Computed values

Compound, Symmetry, System, Theory, Remark, Result
CsFe2Cl7, I4/mmm, -, r2SCAN+U+rVV10, -, density 3.42 g/cm³; energy above competing phases 132 meV/atom
Sc2SeTe2, P-6m2, -1% biaxial strain in the (0001) plane, DFT-PBE, doubtful, density of states within about 0.2 eV of the Fermi level 0.062 states/eV per atom